{"compound": "rhombohedral BiTlS2", "space_group": "R3m", "method": "DFT-PBEsol", "unit-cell volume (hexagonal axes) [Å³]": 317.0, "number of atoms in the cell": 12}